First-principles data

Mg substituting for Hf next to Si substituting for Hf (Mg_Hf–Si_Hf) in m-HfO2 was studied in HSE06 hybrid DFT, where its net spin moment at charge -2 equals 0 μ_B.
Within HSE06 hybrid DFT, B substituting for Al next to interstitial N (B_Al–N_i) in wurtzite AlN is found to have a net spin moment at charge +3 of 0 μ_B, a net spin moment at charge +2 of 1 μ_B, a net spin moment at charge 0 of 1 μ_B and a net spin moment at charge -1 of 0 μ_B.